Computed values

At the r²SCAN+rVV10 level, Ge2SiF8 (space group C2/m) shows a m_h* along b of 1.8 m_e, a hole effective mass at 9° from the normal to the ab plane of 6.4 m_e and a hole eff. mass (9° from a) of 33 m_e.

At the r²SCAN level, La3SrSbSe4 (space group Pnma) shows a mean atomic volume of 31 Å³ per atom.

At the r²SCAN level, AgNi4Y2Ge3 (space group P-4m2) (remark: metallic, and in good metals electrons carry most of the heat) shows a K/μ of 3.69, a longitudinal sound velocity v_L of 4.85 km s⁻¹, a shear sound velocity of 2.16 km s⁻¹, an average sound velocity of 2.44 km s⁻¹, a Debye temperature T_D of 287 K and a minimum lattice thermal conductivity of 0.80 W/(m·K).

At the r²SCAN level, lithium erbium tetraphosphate (space group C2/c) shows a mean onsite force constant of the lithium atoms of 66 N/m, a mean onsite force constant of the erbium atoms of 214 N/m, a mean onsite force constant of the phosphorus atoms of 1047 N/m and a mean onsite force constant of the oxygen atoms of 397 N/m.

According to r²SCAN, PtPd6Ba2P (space group C2/m) has a mean atomic volume of 21 Å³ per atom.

At the r²SCAN with HSE06 band edges level, As replacing P (As_P) in Sn2Ag3Si3P6 (space group I-43m) (at the allowed chemical potentials that minimize its formation energy) shows a defect formation energy at the valence band maximum (q = 0) of -0.05 eV.

According to r²SCAN, a random alloy of Cu2Cd0.75Mg0.25SiSe4 (space group Pmn21) has a mean atomic volume of 22 Å³ per atom.

According to r²SCAN, Pt2GeSi (space group P21/m) has a ρλ product along the least favorable axis of 23.1 ×10⁻¹⁶ Ω m².

According to BEEF-vdW, YbAs (space group Fm-3m) has an isotropic modulus of rigidity of 25.7 GPa, a polycrystalline Young's modulus E of 66.1 GPa, a Poisson's ratio (polycrystalline average) of 0.286, an elastic stiffness c11 of 128 GPa, an elastic stiffness c12 of 13.6 GPa and an elastic stiffness c13 of 13.6 GPa. Experiment gives YbAs (Fm-3m) a C11 of 250.5 GPa (NaCl structure, single crystal, Brillouin scattering) and a C12 of 147.8 GPa (NaCl structure, single crystal, Brillouin scattering).

According to r²SCAN+rVV10, antimony monohydride (space group C2/m) has a distance to the convex hull of 72 meV atom⁻¹, a cohesive energy per atom of 2.50 eV atom⁻¹, a calculated density of 3.80 g/cm^3 and a SOC-corrected formation energy of 0.071 eV atom⁻¹.

At the r²SCAN level, Al5PSb4 (space group I-4) (remark: without LO-TO splitting) shows an ω_max(Γ) of 391 cm-1.

According to GGA-PBEsol, HgCd3S2Te2 (space group P3m1) has a lowest zone-centre optic mode frequency (negative when imaginary) of 18.81 cm-1.